Calculated properties

Q: What does r²SCAN give for La12Ni6Zn [Im-3, cubic]?
A: The energy of the highest-frequency phonon mode is 20 meV.

Q: What does r²SCAN give for α-moly disilicide?
A: The energy of the highest-frequency phonon mode is 58 meV.

Task: estimate the r²SCAN result for Sc5Se4Si [I4/m, tetragonal].
Answer: energy of the highest-frequency phonon mode 47 meV

Task: estimate the PBEsol+SOC result for ZrTa2Al4 [I4/mmm].
Answer: energy of the highest-frequency phonon mode 53 meV

Q: What does PBEsol on HSE06 bands give for electrons in zinc-blende aluminium arsenide [F-43m, cubic] (remark: The power factor isn't converged with the carriers' mesh of wavevectors)?
A: The energy of the highest-frequency phonon mode is 49 meV.

Q: What does PBEsol+SOC give for HfIrRhZn [F-43m, cubic]?
A: The energy of the highest-frequency phonon mode is 26 meV.

Q: What does PBEsol+SOC give for CaLiPb [P-6m2, hexagonal]?
A: The energy of the highest-frequency phonon mode is 44 meV.

Task: estimate the PBEsol+SOC result for CeRh3 [Pm-3m].
Answer: energy of the highest-frequency phonon mode 26 meV

Q: What does r²SCAN give for CHf4N3 [Pm-3m, cubic]?
A: The energy of the highest-frequency phonon mode is 79 meV.

Q: What does PBEsol+SOC give for AuMg2Rh [P4/mmm, tetragonal]?
A: The energy of the highest-frequency phonon mode is 44 meV.